Na2AuSb (Cmcm), Mg at the Na position (MgNa) by DD-RSH-CAM (remark: further charges may be stable) → donor level (0/+) above E_v 0.80 eV, donor level (0/+) below E_c 0.00 eV
BaTa2O6 (P-31m), C at the O position (CO) by HSE06 hybrid DFT (remark: further charges may be stable) → transition level (2+/4+) above E_v 1.99 eV, transition level (2+/4+) below E_c 3.94 eV, double donor level (+/2+) above E_v 2.63 eV, double donor level (+/2+) below E_c 3.30 eV, transition level (2-/+) above E_v 3.22 eV, transition level (2-/+) below E_c 2.71 eV
HgIn4P4S (R3m), F on S's site by HSE06 hybrid DFT → donor level (0/+) above E_v 1.17 eV, donor level (0/+) below E_c 0.00 eV
4H-SiC (P63mc), Ti–As complex (TiSi–AsSi) by HSE06 hybrid DFT → donor level (0/+) above E_v 2.48 eV, donor level (0/+) below E_c 0.66 eV